Computed values

With r²SCAN+SOC, we obtain for Ti3TaC3 (Cmcm) (-0.8% biaxial strain in the (010) plane) a density of states within about 0.4 eV of the Fermi level of 0.338 states/eV per atom.
With r2SCAN, we obtain for LaCoCuSi2 (P4/nmm, No. 129) a density of states within about 0.4 eV of the Fermi level of 0.610 states/eV per atom.
Calculations on Ru2Rh4In5Ga (I4mm) (+2% uniaxial strain along [110]) with PBEsol yield a density of states within about 0.4 eV of the Fermi level of 0.437 states/eV per atom, an energy relative to the unstrained cell of 2.731 meV/atom and a uniaxial stress, positive in tension of 2.726 GPa.
Calculations on LuTaN2 (P6_3/mmc, No. 194) with TM yield a density of states within about 0.4 eV of the Fermi level of 0.032 states/eV per atom.